Simulation summary

| Crystal | Symmetry | experiment | Functional | Remark | Result |
|---|---|---|---|---|---|
| BaEr2S4 | Pnma | - | HSE06 hybrid DFT | - | electronic contribution to the dielectric constant 5.27; index of refraction 2.30; optical anisotropy Δn 0.056; R (below E_g) 0.155; electronic polarizability α_e 24.7 Å³ per formula unit |
| sodium auride | Fm-3m | - | r²SCANh | - | electronic contribution to the dielectric constant 7.57; frequency of the lowest Γ-point optical mode 149 1/cm; highest optical phonon frequency for q → 0 including the nonanalytic term 175 1/cm |
| V2MoSe4S2 | P3m1 | - | r²SCAN+U+rVV10 and PBEsol+U | has imaginary modes | electronic contribution to the dielectric constant 17.0; index of refraction 4.12; optical anisotropy Δn 2.130; R (below E_g) 0.372; electronic polarizability α_e 36.8 Å³ per formula unit; maximum polar-mode LO frequency ω_LO 454 1/cm |
| rutile ZnF2 | P42/mnm | refractive index = 1.497 (rutile, single crystal) | HSE06 hybrid DFT | - | electronic contribution to the dielectric constant 2.30; index of refraction 1.52; optical anisotropy Δn 0.031; R (below E_g) 0.042; electronic polarizability α_e 2.50 Å³ per formula unit |
| MgZn3Se4 | I-42m | - | HSE06 hybrid DFT | - | electronic contribution to the dielectric constant 5.51; index of refraction 2.35; optical anisotropy Δn 0.001; R (below E_g) 0.162; electronic polarizability α_e 27.1 Å³ per formula unit |
| Ag3AsSe4 | Pmn21 | - | r²SCAN and r²SCAN+rVV10 | - | electronic contribution to the dielectric constant 10.6; ionic dielectric constant ε_ion 2.52; index of refraction 3.25; optical anisotropy Δn 0.151; R (below E_g) 0.281; electronic polarizability α_e 35.8 Å³ per formula unit |
| SrLa2Fe2O7 | I4mm | - | HSE06 hybrid DFT | - | electronic contribution to the dielectric constant 4.88; index of refraction 2.21; optical anisotropy Δn 0.009; R (below E_g) 0.142; electronic polarizability α_e 20.9 Å³ per formula unit |
| LaNb3O9 | C2/m | - | r2SCAN meta-GGA | has imaginary modes | electronic contribution to the dielectric constant 5.40; index of refraction 2.32; optical anisotropy Δn 0.065; R (below E_g) 0.159; electronic polarizability α_e 26.1 Å³ per formula unit; maximum polar-mode LO frequency ω_LO 973 1/cm |